DFT results

compound; space group; system; functional; remark; result
Ir2Co2PtAl5; C2/m; -; optB88-vdW; -; density of states within about 0.2 eV of the Fermi level 0.311 states/eV per atom
Ti2Mn4Al3; I4/mmm; -; r2SCAN; -; net moment 0.00 μB per atom
SrNd2Cu2O6; I4/mmm; -; r²SCAN linear response, Monte Carlo; -; Néel temperature by linear response 290 K
CsRbTe2; Pmc2_1; -; PBEsol; doubtful; "mean electronic relative permittivity 6.387; long-wavelength refractive index (mean over directions) 2.527"
Pt5Ge; P-1; -; r2SCAN; -; "field gradient Vzz (Ge) 8.82 ×10²¹ V/m²; field gradient's asymmetry (Ge) 0.75; quadrupole coupling size (Ge) 41.8 MHz; highest NQR line (Ge) 6.63 MHz"
Ba2CuGe2Si; Fmmm; -; r2SCAN; -; "interband ε2 (3 eV) 13; interband ε2 (5 eV) 7.2"
InAl2PAs2; I-4m2; -; PBEsol; doubtful; static permittivity 12.9
CsBeSbSe3; P2_1/c; -; r²SCAN+rVV10; -; bulk modulus 15 GPa
Rh2PtGe4; C2/m; -; r2SCAN; -; "permittivity at 633 nm (ε1) 4.9; permittivity at 633 nm (ε2) 21"
HgCd7Te8; F-43m; holes; HSE06 with spin–orbit coupling; -; "Seebeck coefficient at 300 K (doping 1e+18 per cm³) 458 μV/K; Seebeck coefficient at 300 K (doping 1e+19 per cm³) 264 μV/K; Seebeck coefficient at 300 K (doping 1e+20 per cm³) 101 μV/K; Seebeck coefficient at 300 K (doping 1e+21 per cm³) 27 μV/K"
Th2H2Se3; Immm; -; r²SCAN shifted to the HSE06 gap; -; "calculated onset above band gap 0.64 eV; onset of direct absorption at 10 per μm 3.12 eV; direct absorption at 589 nm 0.75 per μm; efficiency of an ideal solar cell 0.5 μm thick by direct absorption 12.8 %"
Ba2Sr3Zn7; P-62m; -; r2SCAN; -; "log moment slope with log volume 2.55; hydrostatic bulk modulus 28.1 GPa"
C15H12ClN3O; P-1; -; r²SCAN+rVV10; -; "electrons per atom (filled shells, N 2p) 3.1; band centre from the valence band top (filled shells, N 2p) -4.07 eV; electrons per atom (filled shells, Cl 3p) 5.1; band centre from the valence band top (filled shells, Cl 3p) -3.14 eV"
NaLaSiS4; P2_1; -; HSE06; -; calculated band gap 3.72 eV
LiCr(CO3)2; R-3; -; r2SCAN; the magnetic order is undecided; "largest atomic moment 2.46 μB; magnetisation 0.39 T; lead of parallel spins over the best other order 0.0 meV per magnetic atom"
Sr4ZrPb3O12; P-1; +1.6% biaxial strain in the (010) plane, other dimensions held; HISS; -; calculated smallest direct gap 2.505 eV
CsNdTe2; R-3m; holes; r²SCAN with spin–orbit coupling; -; "Seebeck coefficient at 900 K (doping 1e+18 per cm³) 581 μV/K; Seebeck coefficient at 900 K (doping 1e+19 per cm³) 388 μV/K; Seebeck coefficient at 900 K (doping 1e+20 per cm³) 206 μV/K; Seebeck coefficient at 900 K (doping 1e+21 per cm³) 86 μV/K"
LuTiSbO6; P312; on the lattice of LuHfSbO6; r²SCAN+D3(BJ); -; "lowest optical phonon at the zone centre (negative if imaginary) 86.67 cm⁻¹; mean electronic relative permittivity 4.513; long-wavelength refractive index (mean over directions) 2.124; birefringence (extraordinary less ordinary index) -0.277"
Ac(CN2)F; Cmcm; -; r2SCAN; -; "mean Bader basin volume (Ac) 21.1 Å³; mean Bader basin volume (C) 5.9 Å³; mean Bader basin volume (N) 15.5 Å³; mean Bader basin volume (F) 14.4 Å³"
R-3m RbSmO2(0001) on Fd-3m Ge(111); -; -; r²SCAN+rVV10 with HSE06 band edges; 4f levels left out; "valence offset (film less substrate) -0.827 eV; conduction offset (film less substrate) 3.39 eV"
NbPd5As; P4/mmm; -; r2SCAN; -; "nearest neighbours (Pd–As) 2.54 Å; nearest neighbours (Nb–Pd) 2.79 Å; nearest neighbours (Pd–Pd) 2.79 Å"
α-cadmium diphosphide; -; -; r2SCAN; signs depend on the cell's orientation; "Pockels coefficient (r42) 1.52 pm/V; Pockels coefficient (r33) 1.08 pm/V; Pockels coefficient (r23) 0.86 pm/V; Pockels coefficient (r51) -0.68 pm/V; Pockels coefficient (r13) -0.55 pm/V"
RaBrCl; Pnma; -; r²SCAN+rVV10; -; mean electron mass 0.58 electron masses
La5Pt2Sn; I4/mcm; -; r2SCAN; -; states at Fermi level with spin-orbit coupling 0.81 per eV per atom
Ce6CO5; C2/m; -; r2SCAN; -; "electrons per atom (filled shells, O 2p) 4.7; band centre from the Fermi level (filled shells, O 2p) -5.43 eV"
AgAlS2 (silver thioaluminate); P3m1; holes; r²SCAN with spin–orbit coupling; -; "Seebeck coefficient at 600 K (doping 1e+18 per cm³) 758 μV/K; Seebeck coefficient at 600 K (doping 1e+19 per cm³) 560 μV/K; Seebeck coefficient at 600 K (doping 1e+20 per cm³) 363 μV/K; Seebeck coefficient at 600 K (doping 1e+21 per cm³) 180 μV/K"
InAlPAs; R3m; +1% biaxial strain in the (0001) plane; N12; -; "energy relative to the unstrained cell 2.197 meV/atom; mean in-plane stress, positive in tension 1.532 GPa"
PtAgAu2; Cm; -; r2SCAN; -; "field gradient Vzz (Ag) -3.09 ×10²¹ V/m²; field gradient's asymmetry (Ag) 0.98"
Ti3Ni2Au; P-3m1; -; r2SCAN; -; "field gradient Vzz (Ni) 0.29 ×10²¹ V/m²; field gradient's asymmetry (Ni) 0.00; quadrupole coupling size (Ni) 1.15 MHz; highest NQR line (Ni) 0.574 MHz"
Fd-3m LiGa(110) on Fm-3m Cu(110), fit 4; -; -; r²SCAN+rVV10; -; "work of separation 2.36 J/m²; shortest distance across 2.42 Å; contact potential -0.448 eV"
C6H8O3; P2_1/c; -; r²SCAN+rVV10 shifted to the HSE06 gap; -; "onset of direct absorption at 1 per μm 5.49 eV; calculated onset above band gap 0.22 eV; onset of direct absorption at 10 per μm 7.15 eV; direct absorption at 589 nm 0.00 per μm; efficiency of an ideal solar cell 0.5 μm thick by direct absorption 0.0 %"
Be2TeSe; I-42d; interstitial Se, in the growth that favours it most; r²SCAN with HSE06 band edges; -; formation energy with Fermi level in mid gap 3.84 eV